cubic Mg₂Si was studied in r²SCANh, where its magnetic moment equals 0.00 μB/formula unit.